First-principles data

CsNaSe [P6_3/mmc], element: Na by r²SCAN+rVV10 → frequency of the softest of the zone-centre optic and cell-doubling modes from r2SCAN with van der Waals interactions -9 1/cm